Simulation summary

r2SCAN meta-GGA predicts that Fr2TlF3 in No. 63 has a hull distance of 0.0 meV/atom, a density of 7.30 g/cm3 and a formation energy with SOC of -2.452 eV/atom. r2SCAN meta-GGA predicts that Rb3IrF8 in No. 186 has a hull distance of 0.0 meV/atom, a crystal binding energy relative to isolated atoms of 3.76 eV/atom, a density of 4.83 g/cm3 and a formation energy with SOC of -2.414 eV/atom. r2SCAN+U gives Ba3Pu4O12 in No. 12 a hull distance of 59 meV/atom and a density of 8.04 g/cm3. r2SCAN meta-GGA predicts that YSbO4 in No. 2 has a hull distance of 0.0 meV/atom, a crystal binding energy relative to isolated atoms of 5.63 eV/atom, a density of 6.08 g/cm3 and a formation energy with SOC of -2.622 eV/atom.